Simulation summary

Q: What does DFT-r2SCAN give for ZrSiTe (P4/nmm)?
A: The resistivity at 300 K of a square wire 8 nm wide in r2SCAN is 35.0 μΩ cm.

Task: estimate the DFT-r2SCAN result for NbGa3 (I4/mmm).
Answer: resistivity at 300 K of a square wire 8 nm wide in r2SCAN 62.7 μΩ cm

Task: estimate the DFT-r2SCAN result for BaInSn (P-6m2).
Answer: resistivity at 300 K of a square wire 8 nm wide in r2SCAN 86.1 μΩ cm

Task: estimate the DFT-r2SCAN result for Sc<sub>2</sub>H<sub>2</sub>O (P-3m1).
Answer: resistivity at 300 K of a square wire 8 nm wide in r2SCAN 22.6 μΩ cm

Q: What does DFT-r2SCAN give for ThPd2Si2 (I4/mmm)?
A: The resistivity at 300 K of a square wire 8 nm wide in r2SCAN is 21.2 μΩ cm.

Q: What does DFT-r2SCAN give for lanthanum rhodium silicide (LaRh<sub>2</sub>Si<sub>2</sub>) (I4/mmm)?
A: The resistivity at 300 K of a square wire 8 nm wide in r2SCAN is 23.9 μΩ cm.

Q: What does DFT-r2SCAN give for the La-Ni-Ir-Al compound LaNiIrAl<sub>5</sub> (Imm2)?
A: The resistivity at 300 K of a square wire 8 nm wide in r2SCAN is 29.6 μΩ cm.

Task: estimate the DFT-r2SCAN result for La<sub>3</sub>P<sub>2</sub>I (Immm).
Answer: resistivity at 300 K of a square wire 8 nm wide in r2SCAN 38.2 μΩ cm

Q: What does DFT-r2SCAN give for B2 RhLu?
A: The resistivity at 300 K of a square wire 8 nm wide in r2SCAN is 16.6 μΩ cm.

Task: estimate the DFT-r2SCAN result for calcium cobalt silicide (CaCo<sub>2</sub>Si<sub>2</sub>) (I4/mmm).
Answer: resistivity at 300 K of a square wire 8 nm wide in r2SCAN 21.3 μΩ cm

Task: estimate the DFT-r2SCAN result for strontium lanthanum platinum antimonide (SrLaPt<sub>2</sub>Sb<sub>2</sub>) (P-6m2).
Answer: resistivity at 300 K of a square wire 8 nm wide in r2SCAN 42.3 μΩ cm

Task: estimate the DFT-r2SCAN result for the Y-Cd compound YCd<sub>3</sub> (Fm-3m).
Answer: resistivity at 300 K of a square wire 8 nm wide in r2SCAN 27.1 μΩ cm

Task: estimate the DFT-r2SCAN result for Ru3OsSi4 (Im-3m).
Answer: resistivity at 300 K of a square wire 8 nm wide in r2SCAN 20.0 μΩ cm

Task: estimate the DFT-r2SCAN result for YCo2B2 (I4/mmm).
Answer: resistivity at 300 K of a square wire 8 nm wide in r2SCAN 21.7 μΩ cm

Task: estimate the DFT-r2SCAN result for the Ni-Pd-Zn compound NiPdZn<sub>2</sub> (P4/mmm).
Answer: resistivity at 300 K of a square wire 8 nm wide in r2SCAN 10.8 μΩ cm

Task: estimate the DFT-r2SCAN result for cobalt phosphide (Co<sub>2</sub>P) (Fm-3m).
Answer: resistivity at 300 K of a square wire 8 nm wide in r2SCAN 14.1 μΩ cm

Task: estimate the DFT-r2SCAN result for the Th-Ir-Ga compound ThIrGa (P-62m).
Answer: resistivity at 300 K of a square wire 8 nm wide in r2SCAN 53.0 μΩ cm

Q: What does DFT-r2SCAN give for Cu3Au-type Ir<sub>3</sub>Ta?
A: The resistivity at 300 K of a square wire 8 nm wide in r2SCAN is 25.3 μΩ cm.

Q: What does DFT-r2SCAN give for alpha-ThSi2-type LaSi<sub>2</sub> (I4<sub>1</sub>/amd)?
A: The resistivity at 300 K of a square wire 8 nm wide in r2SCAN is 36.8 μΩ cm.

Task: estimate the DFT-r2SCAN result for magnesium indium silicide (Mg<sub>5</sub>InSi) (P4/mmm).
Answer: resistivity at 300 K of a square wire 8 nm wide in r2SCAN 30.8 μΩ cm